Simulation summary

1. PbGeO4 in I41md: DFT-PBE volume 12.2 Å³ per atom
2. RuPo2 in F-43m: r2SCAN+rVV10 net moment 0.00 μB per atom
3. sodium metaantimonite in P2₁/m: HSE06+D3 energy of formation -1.51 eV per atom
4. LuCoGa₅ in P4/mmm: DFT-r2SCAN shear modulus 61 GPa, Young's modulus 153 GPa
5. La2Ni2GaGe3 in Amm2: DFT (LDA) density 7.74 g/cm³, states at Fermi level 0.48 per eV per atom
6. rocksalt lutetium monobismuthide: DFT-r2SCAN energy of formation -0.91 eV per atom
7. LaCuOTe in P4/nmm: r2SCAN+rVV10 energy of formation -2.11 eV per atom
8. LaCu₂ in P6/mmm: DFT-r2SCAN resistivity times mean free path, ρλ (mean over directions) 11.33 10⁻¹⁶ Ω m², resistivity times mean free path, ρλ (in the basal plane) 9.919 10⁻¹⁶ Ω m², resistivity times mean free path, ρλ (along c) 15.81 10⁻¹⁶ Ω m², Poisson's ratio (Hill average) 0.392, longitudinal speed of sound in a polycrystal 3.644 km/s, transverse speed of sound in a polycrystal 1.538 km/s
9. Co₃S₂ in R32: DFT-r2SCAN largest atomic moment 1.23 μB, magnetisation 0.00 T, size of the spin polarisation at Fermi level 0.0 %, lead of parallel spins over the best other order -41 meV per magnetic atom
10. Cd(NO₃)Br in P2₁: r2SCAN+rVV10 energy of formation -0.70 eV per atom
11. copper zinc tin sulphide in I-4: DFT-HSE06 computed least direct gap 1.31 eV
12. Lu₇Pd₂Te₂ in Imm2: r2SCAN+rVV10 spin polarisation of the current, negative for the minority spin 0.0 %, root-mean-square Fermi velocity 2.41 10⁵ m/s, lowest plasma frequency of any direction 0.93 eV, resistivity times mean free path 28.6 10⁻¹⁶ Ω m², resistivity times mean free path, along the best axis 11.9 10⁻¹⁶ Ω m², resistivity times mean free path, along the worst axis 130.9 10⁻¹⁶ Ω m²